Calculated properties

[DFT-r2SCAN] Ca8Zn2Al [Immm]: elastic constant (C11) = 41.5 GPa, elastic constant (C12) = 12.0 GPa, elastic constant (C13) = 24.8 GPa, elastic constant (C22) = 38.5 GPa, elastic constant (C23) = 17.1 GPa, elastic constant (C33) = 33.8 GPa